Simulation summary

[r2SCAN] γ-vanadium dihydride (No. 225): conventional cell volume = 73.44 Å³, number of formula units Z = 4, volume per atom = 6.120 Å³
[r2SCAN] rhombohedral neodymium borate (No. 167): unit cell volume (hexagonal axes, Z = 6) = 399.0 Å³
[PET-OMat-S (machine-learned potential)] orthorhombic Sr₃CaPd₄Ag₄ (No. 25): unit cell volume = 264.2 Å³, number of formula units Z = 1, volume per atom = 22.02 Å³
[PBE] monoclinic Pr₃O₃I₂Cl (No. 12): unit-cell volume (Z = 4) = 1036 Å³, volume per atom = 28.77 Å³
[PBEsol] Cs2ZnSiTe4 (I-42m): unit cell volume = 563.0 Å³, number of atoms in the cell = 16
[r2SCAN] trigonal LaGaSi (No. 156): unit cell volume = 67.95 Å³, number of atoms in the cell = 3
[LDA] B1 aluminium nitride: volume of the unit cell = 64.88 Å³, number of formula units Z = 4
[PET-OMat-S (machine-learned potential)] CaYC4 (Cmmm): unit cell volume = 176.1 Å³, number of atoms in the cell = 12
[PBE+U] monoclinic Na₄Ag₂Mn₃O₆ (No. 15): cell volume V = 893.4 Å³, number of formula units Z = 4
[MACE-MPA-0 (machine-learned potential)] hexagonal HfZrN₂ (No. 187): unit cell volume = 47.83 Å³, number of atoms in the cell = 4
[r2SCAN] RuIn3 (P42/mnm): unit cell volume = 359.8 Å³, number of atoms in the cell = 16
[r2SCAN] trigonal Ba₂Ni₃CuSi₂ (No. 156): volume of the conventional unit cell = 160.6 Å³, number of formula units Z = 1
[r2SCAN+rVV10] C10H8N8 (P-1): cell volume = 478.9 Å³, number of formula units Z = 2
[r2SCAN] hexagonal Ca₂PtO₄ (No. 189): volume of the conventional unit cell = 255.2 Å³, number of formula units Z = 3, volume per atom = 12.15 Å³
[r2SCAN+rVV10] monoclinic NaAsTe₂ (No. 4): cell volume V = 237.9 Å³, number of atoms in the cell = 8
[r2SCAN] tetragonal SrCa₂Pd₂ (No. 127): cell volume (Z = 2) = 267.5 Å³
[PBEsol] orthorhombic Mo₈Co₅Ir₃ (No. 42): cell volume V (64 atoms) = 853.1 Å³
[CHGNet 0.3.0 (machine-learned potential)] tetragonal SrCoCO₂ (No. 123): cell volume = 57.02 Å³, number of formula units Z = 1
[r2SCAN] monoclinic AgGeF₃ (No. 12): unit-cell volume (Z = 4) = 336.4 Å³
[PET-MAD-S 1.6 (machine-learned potential)] trigonal CdZnSe₂ (No. 156): unit cell volume (4 atoms) = 102.8 Å³
[LDA] tetragonal Zr₂CN (No. 123): volume of the unit cell (Z = 1) = 48.35 Å³
[MACE-MPA-0 (machine-learned potential)] Rb2ZrCl4Br2 (I4/m): unit cell volume = 630.7 Å³, number of atoms in the cell = 18
[HSE06] orthorhombic KGeNO (No. 29): cell volume (16 atoms) = 243.7 Å³
[SCAN+rVV10] monoclinic Cs₂InGaSe₄ (No. 5): unit cell volume = 562.6 Å³, number of atoms in the cell = 16
[r2SCAN] hexagonal Co₃Si (No. 194): unit cell volume = 84.72 Å³, number of atoms in the cell = 8
[LAK] cubic tungstic oxide: volume of the unit cell (Z = 1) = 55.71 Å³
[PBEsol] tetragonal CoPtSi₂ (No. 99): cell volume (Z = 1) = 50.78 Å³, volume per atom = 12.69 Å³
[PBEsol] orthorhombic tantalum(V) oxide (No. 59): unit-cell volume = 193.5 Å³, number of formula units Z = 2
[PET-MAD-S 1.6 (machine-learned potential)] 2H-gallium(III) phosphide: cell volume V = 80.95 Å³, number of formula units Z = 2, volume per atom = 20.24 Å³
[r2SCAN+rVV10] monoclinic C₃H₃F₃LiNO₃S (No. 14): volume of the unit cell = 700.8 Å³, number of atoms in the cell = 60, volume per atom = 11.68 Å³
[r2SCAN] monoclinic CaSb₂H₂F₁₄ (No. 14): volume of the unit cell (Z = 4) = 1074 Å³
[PBEsol] orthorhombic InGaPSb (No. 25): cell volume = 107.4 Å³, number of atoms in the cell = 4, volume per atom = 26.84 Å³